formula & space group & method & magnetic moment [μB/formula unit] \\
\hline
IrNiSrO$_{6}$ & No. 149 & r2SCAN+U & 0.00 \\
In$_{3}$Ni$_{2}$Sc$_{4}$Si & No. 189 & DFT (r2SCAN) & 0.00 \\